At the r²SCAN level, orthorhombic indium monosulfide (Pnnm, no. 58) shows a −ΔE_rxn for O2 uptake of 5.67 eV per molecule and an O2 mass uptake (step 1) of 5.4 %.
According to HSE06, B5P3Sb2 (R3m) has a CBM effective mass of 0.33 m0.
At the HSE06 level, O vacancy in ZnTaO3F (P-1) (site 2i at 0.24 0.31 0.5) (remark: further charges may be stable) shows a transition level ε(0/+2) measured from the VBM of 4.17 eV, a transition level ε(0/+2) measured down from the CBM of 1.81 eV, a transition level ε(−1/0) measured from the VBM of 4.83 eV and a transition level ε(−1/0) measured down from the CBM of 1.15 eV.
At the r2SCAN with HSE06 band edges level, a Co_In center in Ca3In2Si3O12 garnet (remark: further charges may be stable) shows a ZPL energy for hole capture by the -1 charge state of 2.88 eV, a Franck-Condon shift dFC for capture of a hole by a center of charge -1 of 0.86 eV, a mean phonon energy Eph for capture of a hole by the -1 charge state of 79 meV, a lower limit of the Huang-Rhys parameter for hole capture at q = -1 of 10.9, a classical activation barrier to radiationless hole capture at a centre of charge -1 of 1.19 eV and an emission peak energy for radiative hole capture in charge state -1 of 2.02 eV.
According to r2SCAN shifted to the HSE06 gap, Y2CS (R3m) has a calculated absorption threshold measured from the band-gap energy of 0.00 eV, a photon energy hν at the 10 per micron onset of direct absorption of 1.41 eV, an optical absorption coefficient for vertical transitions at a wavelength of 589 nm of 22 per μm and a maximum theoretical PV efficiency for a 0.5-micrometer-thick absorber (direct absorption only) of 32.0 %.
At the r²SCAN level, trigonal Ca3Ni2Cu2As4 (P-3m1, no. 164) shows a Cu NQCC (absolute value) of 46.6 MHz and a highest zero-field quadrupole resonance frequency of the Cu nuclei of 23.3 MHz.
At the r2SCAN+rVV10 level, cubic HfRu (110) grown on fcc Al (110) shows an interface separation energy of 3.30 J m⁻², a minimum interfacial distance of 2.52 Å and a work function difference (film minus the substrate) of 0.251 eV.
According to r2SCAN+SOC, orthorhombic K2PdSe2 (Immm, no. 71) (remark: The undoped crystal's own electrons and holes change the coefficient by 10 μV/K or more up to 10¹⁹ per cm³ at 900 K, and the second set's often at heavier doping and lower temperature too. Those values, of which some even have their sign reversed, hang on the gap, and on giving electrons and holes the same relaxation time. r2SCAN usually makes a gap too narrow. HSE06 gives these bands a gap of 1.62 eV) has an intrinsic carrier density at 600 K of 2e+16 per cm³ and an intrinsic carrier density at 900 K of 1e+18 per cm³.